Calculated properties

Formula & Symmetry & Functional & Result \\
\hline
CuAl3P2Se2 & P-4m2 & GW (G₀W₀@r2SCAN) & Z$_{VBM}$ 0.73; QP renormalization factor Z$_{CBM}$ 0.79 \\
HgCd5O6 & C2/m & GW (G₀W₀@HSE06) & Z$_{VBM}$ 0.76; QP renormalization factor Z$_{CBM}$ 0.83 \\
ordered PbZr$_{0.75}$Ti$_{0.25}$O$_{3}$ & Pm & GW (G₀W₀@r2SCAN) & Z$_{VBM}$ 0.77; QP renormalization factor Z$_{CBM}$ 0.82; computed energy gap including spin-orbit interaction 4.06 eV \\
Cu2HgSiTeS3 & Cm & GW (G₀W₀@r2SCAN) & Z$_{VBM}$ 0.71; QP renormalization factor Z$_{CBM}$ 0.76 \\